* Tl3Ho5(100) surface (I4/mcm): r²SCAN surface energy γ 1.11 J/m2
* Al3CuTi4(11-20) surface (R3m), 5.7 Å thick: GGA-PBEsol (remark: doubtful: the cells may differ in a second way, such as a distortion that only some of them made, so their differences needn't come from the stated change) surface energy γ 1.60 J/m2
* ZnMo2O4 (Fd-3m), (111) surface: r²SCAN+U (remark: may be polar) surface energy γ 1.68 J/m2
* Fe4Rh3 (C2/m), (311) surface: r²SCAN surface energy γ 2.19 J/m2
* Be2ZnSe3(100) surface (Cmc21): r²SCAN+rVV10 surface energy γ 0.59 J/m2
* FeV2B2(110) surface (P4/mbm): r²SCAN surface energy γ 3.80 J/m2
* Pd3Sc2Mg(101) surface (P4/mmm), 9.3 Å thick: HSE (remark: doubtful: it includes the strain energy of another functional's geometry) surface energy γ 1.62 J/m2
* LaYBi2 (R-3m), (11-20) surface, 6.8 Å film: DFT-LDA (remark: doubtful: it includes the strain energy of another functional's geometry) surface energy γ 1.12 J/m2
* Cs16SF15(110) surface (Fm-3m): r²SCAN surface energy γ 0.13 J/m2
* ZnBaO2(010) surface (Pna21), 3.7 Å thick: r²SCAN surface energy γ 0.51 J/m2
* IrTaCa(101) surface (P4/nmm), 11.2 Å thick: vdW-DF-C09 (remark: doubtful: it includes the strain energy of another functional's geometry) surface energy γ 1.94 J/m2
* NiCo3Fe4(110) surface (Im-3m): GGA-PBEsol surface energy γ 2.49 J/m2
* GaNb4C2(001) surface (Cmcm): r²SCAN surface energy γ 2.37 J/m2
* SnBeAsP(31-1) surface (Cc): r²SCAN surface energy γ 0.93 J/m2
* Cu2Pd2Ba3(010) surface (C2/m), 8.7 Å thick: r²SCAN surface energy γ 0.69 J/m2
* Ge29Se27 (Cm), (100) surface: r²SCAN+D4 surface energy γ 0.15 J/m2